When spinel Cu2GeO4 in I41/amd is calculated with r2SCAN, the n-type DOS effective mass is 21 m0, the conduction-band effective DOS at 300 K is 2.4e+21 cm⁻³, the energy separation to the next conduction band of the same spin is 0.00 eV, the hole effective mass is 6.1 m0, the density-of-states mass md* for holes is 16 m0 and the effective density of states at the valence band edge at 300 K is 1.6e+21 cm⁻³. We ran r2SCAN on LaV3O9 in P21/m and found that its n-type DOS effective mass is 4.8 m0, its conduction-band effective DOS at 300 K is 2.6e+20 cm⁻³, its ΔE to next CB is 0.05 eV, its hole effective mass is 6.9 m0, its density-of-states mass md* for holes is 11 m0 and its effective density of states at the valence band edge at 300 K is 9.3e+20 cm⁻³. When CON6 in Pnma is calculated with r2SCAN+rVV10, the n-type DOS effective mass is 9.9 m0, the conduction-band effective DOS at 300 K is 7.8e+20 cm⁻³, the ΔE to next CB is 0.00 eV, the hole effective mass is 3.8 m0, the density-of-states mass md* for holes is 8.5 m0 and the effective density of states at the valence band edge at 300 K is 6.2e+20 cm⁻³. We ran r2SCAN+rVV10 on orthorhombic CuC2O4·3H2O in Pcca, orthorhombic and found that its n-type DOS effective mass is 22 m0, its conduction-band effective DOS at 300 K is 2.6e+21 cm⁻³, its energy separation to the next conduction band of the same spin is 0.00 eV, its hole effective mass is 46 m0, its density-of-states mass md* for holes is 23 m0 and its effective density of states at the valence band edge at 300 K is 2.7e+21 cm⁻³. When triclinic C10H9N3O2 in P-1, triclinic is calculated with r2SCAN+rVV10, the n-type DOS effective mass is 5.4 m0, the conduction-band effective DOS at 300 K is 3.1e+20 cm⁻³, the ΔE to next CB is 0.04 eV, the hole effective mass is 4.4 m0, the density-of-states mass md* for holes is 5.6 m0 and the effective density of states at the valence band edge at 300 K is 3.3e+20 cm⁻³. When monoclinic K2NpPuTe4 in P2/m, monoclinic is calculated with r2SCAN+rVV10, the n-type DOS effective mass is 5.3 m0, the conduction-band effective DOS at 300 K is 3e+20 cm⁻³, the energy separation to the next conduction band of the same spin is 0.00 eV, the separation between Ec↑ and Ec↓ is 1.22 eV, the hole effective mass is 0.94 m0 and the density-of-states mass md* for holes is 1.6 m0. We ran r2SCAN+rVV10 on monoclinic BiK3Sc2Se6 in C2/m, monoclinic and found that its n-type DOS effective mass is 2.3 m0, its conduction-band effective DOS at 300 K is 8.7e+19 cm⁻³, its ΔE to next CB is 0.03 eV, its hole effective mass is 1.2 m0, its density-of-states mass md* for holes is 4.6 m0 and its effective density of states at the valence band edge at 300 K is 2.5e+20 cm⁻³. We ran r2SCAN on trigonal FePd3S6Tl2 in P-3m1, trigonal and found that its n-type DOS effective mass is 2.3 m0, its conduction-band effective DOS at 300 K is 8.9e+19 cm⁻³, its energy separation to the next conduction band of the same spin is 0.03 eV, its hole effective mass is 4.5 m0, its density-of-states mass md* for holes is 6.3 m0 and its effective density of states at the valence band edge at 300 K is 3.9e+20 cm⁻³.